compound; symmetry; system; functional; remark; result
Pb5Zr4TiO15; Cm; -; r²SCAN; signs depend on the cell's orientation; "piezoelectric strain coefficient d11 27.7 pC/N; piezoelectric strain coefficient d12 7.2 pC/N; piezoelectric strain coefficient d13 -22.3 pC/N; piezoelectric strain coefficient d15 10.7 pC/N; piezoelectric strain coefficient d24 -41.7 pC/N; piezoelectric strain coefficient d26 121 pC/N"
Fe4Al3Si; P4/mmm; -; HISS; without LO-TO splitting; maximum zone-center phonon frequency (no LO-TO splitting) 440 cm⁻¹
ZrTi2Al3; Cmmm; -; r²SCAN; -; "volume scaling exponent of the magnetic moment 2.29; modulus of hydrostatic compression 112 GPa"
Y5In2Te2; Cmce; -; r2SCAN+rVV10; -; density of states at the Fermi level with spin-orbit coupling 0.42 per eV per atom
amorphous Si72Li28 oxide; -; -; r²SCAN; a learned potential made the glass; low-frequency dielectric constant 5.03
Pb5S2Br6; C2/m; -; r2SCAN+rVV10; -; VBM-referenced center of mass of the occupied Br 4p partial DOS -2.10 eV
CsRbMoSe4; P21/m; -; r2SCAN + SOC; -; "hole-band spin splitting 0.00 meV; linear-in-k valence-band spin-splitting parameter 0.00 eV Å; energy separation of the spin-split conduction bands 0.00 meV; k-linear conduction-band spin-splitting coefficient 0.00 eV Å"
MgVAs2O7; P21/c; -; HSE06; -; maximum absolute site-projected moment within V spheres 0.71 μ_B
SnSSe; C2/c; two-dimensional structure, number of layers: 1; r2SCAN+D3(BJ); -; energy of cleavage 0.29 J/m2
Ca2CuZn3Ge4; P-4m2; -; r²SCAN; -; "real part of the dielectric function at 633 nm 5.0; imaginary relative permittivity (2nk) at 633 nm 18"
Li3Tl3CrBr8; C2/m; -; r2SCAN+U+rVV10; -; "hole effective density of states (Nv) at room temperature 1.1e+20 cm^-3; energy separation to the next valence band of the same spin 0.79 eV; absolute VBM↑–VBM↓ separation 0.87 eV"
AgTlSe2; R-3m; -1.2% isotropic strain within the (11-20) plane; HSE06; "doubtful: the cells may differ in a second way, such as a distortion that only some of them made, so their differences needn't come from the stated change; without LO-TO splitting"; maximum zone-center phonon frequency (no LO-TO splitting) 176 cm⁻¹